Calculated properties

Calculations on Sr_i in Ba3Sr4O7 (Immm) with r2SCAN with HSE06 band edges (remark: further charges may be stable) yield a (+2/+1) double donor level above the valence band of 3.83 eV, a (+2/+1) double donor level below the conduction band of 0.02 eV, a (+1/0) donor level above the valence band of 3.85 eV and a donor ionization energy (+1/0) of 0.00 eV.

Calculations on conduction electrons in C6H8BKN4 (Cmc21) with r2SCAN + spin-orbit coupling yield a Seebeck coefficient α for a doping density of 1e+18/cm³ at 600 K of -680 μV K⁻¹, a Seebeck coefficient α for a doping density of 1e+19/cm³ at 600 K of -481 μV K⁻¹, a Seebeck coefficient α for a doping density of 1e+20/cm³ at 600 K of -285 μV K⁻¹ and a Seebeck coefficient α for a doping density of 1e+21/cm³ at 600 K of -106 μV K⁻¹.

With r2SCAN meta-GGA, we obtain for CaCu6Au6 (Immm) an interband ε2 at 0.5 eV of 121, an interband ε2 at 0.75 eV of 66, an interband ε2 at 1 eV of 36, an interband ε2 at 1.25 eV of 19, an interband ε2 at 1.5 eV of 12 and an interband ε2 at 2 eV of 9.7.

Calculations on a-Te51As27Ge22 with r2SCAN+rVV10 (remark: a learned potential made the glass) yield a specific heat capacity in the harmonic approximation at 500 K of 0.243 J g⁻¹ K⁻¹ and a specific heat capacity in the harmonic approximation at 600 K of 0.244 J g⁻¹ K⁻¹.

With HSE06 hybrid DFT, we obtain for C7H3NO4Pb (P21/c) a theoretical lowest direct bandgap of 4.26 eV, a theoretical band gap with SOC of 4.06 eV and a theoretical smallest direct gap including spin–orbit coupling (SOC) of 4.22 eV.

With HSE06 + spin-orbit coupling, we obtain for the junction between In0.5Ga0.5As and In0.9375Ga0.0625P, pseudomorphic on In0.9375Ga0.0625P(001) a conduction band lineup (In0.9375Ga0.0625P measured from In0.5Ga0.5As) of 0.283 eV, a valence band lineup (In0.5Ga0.5As measured from In0.9375Ga0.0625P) of 0.442 eV, a theoretical band gap Eg of In0.5Ga0.5As of 0.687 eV and a theoretical band gap Eg of In0.9375Ga0.0625P of 1.41 eV.

With HSE06 hybrid DFT, we obtain for SnGe2Si3N8 (Pm) a theoretical largest gap near EF of 4.023 eV and a theoretical HOMO-LUMO gap of 4.023 eV.

With r2SCAN meta-GGA, we obtain for EuC2O2N2 (R3c) a net magnetization of 0.98 T.

Calculations on V_S in CsTmS2 (R-3m) (in the growth that favours it most) with r2SCAN+rVV10 with HSE06 band edges (remark: further charges may be stable) yield a ΔEf(q = +2) with the Fermi energy at the VBM of -3.44 eV, a ΔEf(q = +1) with the Fermi energy at the VBM of -1.58 eV and a ΔEf(q = 0) with the Fermi energy at the VBM of 1.30 eV.

Calculations on CdGa4Sb4Se (R3m) with PET-OMAD-S (machine-learned potential) yield a lowest optical phonon frequency at Γ (imaginary shown as negative) of 27.70 cm^-1, an average lattice thermal conductivity at 300 K of 9.916 W/mK, a lattice thermal conductivity perpendicular to the c axis at 300 K of 11.14 W/mK and a directionally averaged lattice thermal conductivity at 300 K without isotope scattering of 10.08 W/mK.

Calculations on Li2Fe3SnO8 (Cc) with r2SCAN+U yield a total spin moment (SOC included) of 4.00 μB per formula unit.

With r2SCAN+rVV10 shifted to the HSE06 gap, we obtain for C11H5AuCl2F5N (P-1) an energy at which direct absorption first reaches 1 per micrometre of 3.71 eV, a theoretical optical absorption onset relative to Eg of 0.23 eV, an energy at which direct absorption first reaches 10 per micrometre of 4.88 eV, an optical absorption coefficient for vertical transitions at a wavelength of 589 nm of 0.00 per μm and a maximum theoretical PV efficiency for a 0.5-micrometer-thick absorber (direct absorption only) of 0.7 %.

With r2SCAN meta-GGA, we obtain for La6Rh2IrPt (R3) a real part of the dielectric function at 633 nm of 1.2 and an imaginary part of the relative permittivity at 633 nm of 14.

With r2SCAN with HSE06 band edges, we obtain for V_O in CaBi2O4 (C2/c) (site 8f at 0.1 0.06 0.28, in the growth that favours it most) (remark: further charges may be stable) a formation energy ΔEf with the Fermi level at the center of the bandgap of 0.62 eV.

With r2SCAN meta-GGA, we obtain for GeIrSe (P21) a ratio of bulk to shear moduli (K/G) of 1.58, a compressional wave velocity of 5.07 km s⁻¹, a transverse speed of sound of 2.97 km s⁻¹, an average acoustic velocity of 3.29 km s⁻¹, a θ_Debye of 373 K and a minimum lattice thermal conductivity κ_min of 0.89 W/mK.

With r2SCAN+rVV10, we obtain for Na2PaBr6 (P-31c) a depth of the other spin channel's band edge below the valence band maximum of 2.40 eV and an energy of the other spin channel's band edge above the conduction band minimum of 0.38 eV.